| compound | symmetry | functional | first-stage gravimetric S uptake capacity [%] |
|---|---|---|---|
| Ni7Pd | Fm-3m | DFT-r2SCAN | 27.5 |